First-principles data

Q: What does GGA-PBE give for Cr3Ru3SiP2 (space group P-62m, No. 189)?
A: The cell volume V (9 atoms) is 120.2 Å³.

Q: What does r²SCAN give for ZrRhP (space group F-43m, No. 216)?
A: The unit-cell volume is 211.7 Å³ and the number of formula units Z is 4.